Computed values

Crystal  Symmetry  System  Functional  Remark  Result
Al4SiO8  C2/m, monoclinic  silicon interstitial (Si_i)  r²SCAN with HSE06 band edges  -  transition level (2+/4+) above Ev 2.95 eV; transition level (2+/4+) below Ec 3.68 eV; transition level (0/2+) above Ev 4.24 eV; transition level (0/2+) below Ec 2.39 eV; acceptor level (-/0) above Ev 5.85 eV; acceptor level (-/0) below Ec 0.78 eV
germanium diphosphide  Pbam, orthorhombic  silicon replacing phosphorus (Si_P), site 4h at 0.11 0.61 0.5  r²SCAN+rVV10 with HSE06 band edges  -  acceptor level (-/0) above Ev 0.79 eV; acceptor level (-/0) below Ec 0.85 eV
RbIn5S8  C2/m, monoclinic  manganese replacing indium (Mn_In), site 4i at 0.15 0 0.42  hybrid DFT (HSE06)  -  transition level (0/3+) above Ev 0.66 eV; transition level (0/3+) below Ec 1.67 eV; acceptor level (-/0) above Ev 0.94 eV; acceptor level (-/0) below Ec 1.39 eV
indium(III) phosphide  -  phosphorus-on-indium antisite defect (P_In)  DFT (r2SCAN)  -  double donor level (+/2+) above Ev 0.70 eV; donor level (0/+) above Ev 0.84 eV
Mg2TeSe  I-42d  Mg vacancy  hybrid DFT (HSE06)  -  transition level (0/2+) above Ev 0.82 eV; transition level (0/2+) below Ec 2.45 eV; acceptor level (-/0) above Ev 1.28 eV; acceptor level (-/0) below Ec 1.99 eV; double acceptor level (2-/-) above Ev 1.55 eV; double acceptor level (2-/-) below Ec 1.71 eV
MgCoBO4  Pnma  Si on B's site  hybrid DFT (HSE06)  -  donor level (0/+) above Ev 3.17 eV; donor level (0/+) below Ec 1.23 eV
AgMoO2(PO4)  P21/c, monoclinic  vacancy on the silver sublattice (V_Ag), site 4e at 0.08 0.21 0.13  r²SCAN with HSE06 band edges  further charges may be stable  acceptor level (-/0) above Ev 0.88 eV; acceptor level (-/0) below Ec 2.48 eV
thallium bismuth ditelluride  R-3m, rhombohedral  hydrogen in an interstitial position (H_i)  DD-RSH-CAM  -  donor level (0/+) above Ev 0.49 eV; donor level (0/+) below Ec 0.00 eV
amorphous zirconium-oxygen (33.3 at.% Zr and 66.7 at.% O)  -  platinum replacing zirconium (Pt_Zr), mean over sites  hybrid DFT (HSE06)  this method failed its lab check; a learned potential made the glass  donor level (0/+) above Ev 0.94 eV; donor level (0/+) below Ec 4.26 eV; acceptor level (-/0) above Ev 2.66 eV; acceptor level (-/0) below Ec 2.55 eV; double acceptor level (2-/-) above Ev 2.49 eV; double acceptor level (2-/-) below Ec 2.72 eV
carbon  Fd-3m, cubic  aluminum–vacancy pair (V_C–Al_C)  hybrid DFT (HSE06)  -  donor level (0/+) above Ev 0.50 eV; donor level (0/+) below Ec 4.80 eV; acceptor level (-/0) above Ev 1.31 eV; acceptor level (-/0) below Ec 4.00 eV; double acceptor level (2-/-) above Ev 2.84 eV; double acceptor level (2-/-) below Ec 2.47 eV
alpha-BaZn2As2  Pnma  Ba vacancy  r²SCAN with HSE06 band edges  -  acceptor level (-/0) above Ev 0.01 eV; acceptor level (-/0) below Ec 0.77 eV; double acceptor level (2-/-) above Ev 0.04 eV; double acceptor level (2-/-) below Ec 0.74 eV
beta-Si3N4  P63/m  Si on N's site next to Ti on Si's site  hybrid DFT (HSE06)  some electrons of Si_N–Ti_Si(-3) may be the host's own; some electrons of Si_N–Ti_Si(-4) may be the host's own; Si_N–Ti_Si(-4) may not be converged  transition level (4-/3-) above Ev 5.54 eV; transition level (4-/3-) below Ec 0.24 eV
Zn2TiO4  P4322  Al on Ti's site  hybrid DFT (HSE06)  -  transition level (-/+) above Ev 0.83 eV; transition level (-/+) below Ec 3.33 eV
R-Nb2O5  C2/m  Cr on Nb's site  hybrid DFT (HSE06)  -  donor level (0/+) above Ev 0.65 eV; donor level (0/+) below Ec 3.16 eV; acceptor level (-/0) above Ev 1.95 eV; acceptor level (-/0) below Ec 1.86 eV; double acceptor level (2-/-) above Ev 2.49 eV; double acceptor level (2-/-) below Ec 1.32 eV
MgAu2F8  P21/c  F vacancy, site 4e at 0.43 0.7 0.28  DD-RSH-CAM  -  donor level (0/+) above Ev 3.20 eV; donor level (0/+) below Ec 4.54 eV; acceptor level (-/0) above Ev 6.60 eV; acceptor level (-/0) below Ec 1.14 eV
1T-tin(IV) sulfide  -  vacancy on the tin sublattice (V_Sn)  r²SCAN+rVV10 with HSE06 band edges  further charges may be stable  transition level (2+/4+) above Ev 0.90 eV; transition level (2+/4+) below Ec 1.42 eV; transition level (0/2+) above Ev 0.96 eV; transition level (0/2+) below Ec 1.36 eV; transition level (2-/0) above Ev 2.09 eV; transition level (2-/0) below Ec 0.23 eV